* YPd2Si2 in I4/mmm: PET-OMAD-S (machine-learned potential) minimum optical phonon frequency ω_min at the Γ point (imaginary modes negative) 107.6 1/cm, orientation-averaged linear thermal expansion coefficient α_L(300 K) 11.29 ×10⁻⁶ K⁻¹, average Grüneisen parameter at room temperature 1.965, Cp (300 K) 116.15 J/(mol K), entropy S at T = 298.15 K 153.40 J/(mol K)
* Al1 Be1 Cu1 Se3 in Cm, no. 8: PET-OMAD-S (machine-learned potential) minimum optical phonon frequency ω_min at the Γ point (imaginary modes negative) 69.41 1/cm, orientation-averaged linear thermal expansion coefficient α_L(300 K) 7.196 ×10⁻⁶ K⁻¹, average Grüneisen parameter at room temperature 0.826, Cp (300 K) 132.96 J/(mol K), entropy S at T = 298.15 K 181.32 J/(mol K)
* VPt in P4/mmm: PBEsol minimum optical phonon frequency ω_min at the Γ point (imaginary modes negative) 175.5 1/cm, orientation-averaged linear thermal expansion coefficient α_L(300 K) 7.814 ×10⁻⁶ K⁻¹, α_⊥c(300 K) 7.020 ×10⁻⁶ K⁻¹, α_c at room temperature 9.403 ×10⁻⁶ K⁻¹, average Grüneisen parameter at room temperature 2.214, Cp (300 K) 48.40 J/(mol K)
* Nb1 Ta1 in Cmmm, no. 65: PET-OMAD-S (machine-learned potential) minimum optical phonon frequency ω_min at the Γ point (imaginary modes negative) 96.67 1/cm, orientation-averaged linear thermal expansion coefficient α_L(300 K) 7.769 ×10⁻⁶ K⁻¹, average Grüneisen parameter at room temperature 1.646, Cp (300 K) 48.90 J/(mol K), entropy S at T = 298.15 K 80.88 J/(mol K)